Computed values

- Sc8RhAg2 (space group C2/m): DFT-r2SCAN J_s 0.041 T, DOS spin polarization at E_F 39 %
- trigonal Na3Li2AlF9 (space group P-3m1, trigonal): DFT-r2SCAN J_s 0.073 T, DOS spin polarization at E_F -100 %
- Li2NbBr6 (space group R-3): r2SCAN+rVV10 J_s 0.050 T
- hexagonal Hf2Cr3Ir (space group P63/mmc, hexagonal): DFT-r2SCAN J_s 0.19 T, DOS spin polarization at E_F 6 %
- monoclinic La6Ni3Ag (space group P21/m, monoclinic): DFT-r2SCAN J_s 0.022 T, DOS spin polarization at E_F -2 %
- rhombohedral Tl4CeY3Se8 (space group R-3m, rhombohedral): r2SCAN+rVV10 J_s 0.025 T
- monoclinic C8H6CuN8 (space group C2/c, monoclinic): r2SCAN+rVV10 J_s 0.042 T
- Ni9InGe2 (space group P4/mmm): DFT-r2SCAN J_s 0.12 T, DOS spin polarization at E_F -72 %
- monoclinic Pb2VO(SeO3)3 (space group P21/c, monoclinic): r2SCAN+U J_s 0.049 T
- K3Y2NpTe6 (space group C2/m): r2SCAN+rVV10 J_s 0.11 T
- MnFe2CoP2 (space group Pmc21): DFT-r2SCAN J_s 1.07 T, DOS spin polarization at E_F -23 %
- orthorhombic C12H8Br2CoN4 (space group Pnnm, orthorhombic): r2SCAN+rVV10 J_s 0.10 T